DFT results

Within r²SCAN, Pd2CuAu3 (space group Cmmm) is found to have a calculated band gap including spin-orbit coupling of 0.00 eV.